hexagonal Pt2Si3(0001)/hexagonal CuScO2(10-10) | r²SCAN+rVV10 | shortest interatomic distance across the interface 1.68 Å | interface dipole Δ 0.891 eV
La2AgSi2 (P4/mbm, No. 127) | r2SCAN | σ_abs/V for a small spherical nanoparticle in water at λ = 400–700 nm 14 μm²/μm³ | σ_abs/V for a small spherical nanoparticle in water at λ = 700–1350 nm 6.3 μm²/μm³
IrSbTe3 (Pc, No. 7), NM calculation | r²SCAN+rVV10 | average volume per atom 27 Å³ per atom
CaPd2Ga3 (P6/mmm, No. 191) | r2SCAN | Fermi-level density of states 0.47 per eV per atom
Re3S3Se2Te (Cm, No. 8) | r²SCAN+D3(BJ) | average volume per atom 20 Å³ per atom
oldhamite (calcium sulfide), T = 300 K | r2SCAN | frequency at 50% cumulative lattice thermal conductivity 132 cm-1 | frequency at 90% cumulative lattice thermal conductivity 212 cm-1
C8H6Br4 (P-1, No. 2) | rVV10 | calculated direct band gap 2.890 eV
La2PdAg (P21/m, No. 11) | r2SCAN | elastic constant C11 72.5 GPa | elastic constant C12 57.0 GPa | elastic constant C13 51.7 GPa | elastic constant C22 79.2 GPa | elastic constant C23 49.0 GPa | elastic constant C33 65.6 GPa